We ran r2SCAN meta-GGA on Hf6N [P-31c] and found that its minimum Hf–N interatomic distance is 2.24 Å.
We ran DFT (PBEsol) on Ba6Tc5O18 [R-3m] and found that its B0 is 141 GPa.
We ran r2SCAN meta-GGA on Y2Ag3SbSe6 [C2/m] and found that its me*[010] is 0.18 mₑ, its electron effective mass at 5° from the c axis is 0.72 mₑ and its electron effective mass m* along a direction tilted 5° from the reciprocal axis a* is 5.5 mₑ.
We ran HSE06 hybrid DFT on the (110) surface of stannite-type Cu2FeSnSe4 (top layer Se, then 2 Cu, from the bulk band edges) and found that its surface ionization potential (IP) is 5.9 eV.
When Tl2PbMnBr6 [R-3] is calculated with r2SCAN+U+rVV10, the hull distance is 54 meV per atom, the ρ_calc is 5.79 g/cm3 and the formation enthalpy with spin-orbit coupling is -0.976 eV/atom.
When URh5Zn2 [I4/mmm] is calculated with r2SCAN meta-GGA, the absolute value of the spin moment μS at the U site (SOC included) is 0.20 Bohr magnetons and the total spin moment M_spin with spin–orbit coupling (SOC) is 0.50 μB per formula unit.
When a random alloy of Ca0.25Sr0.75MoO4 [I4_1/a] is calculated with r2SCAN meta-GGA, the average volume per atom is 14 Å^3/atom.
We ran HSE06 hybrid DFT on RbTl5Cl6 [C2/m] and found that its theoretical smallest direct band-gap energy Eg,dir is 3.59 eV, its theoretical energy gap including spin-orbit interaction is 3.34 eV and its theoretical minimum direct band gap with spin-orbit coupling is 3.35 eV.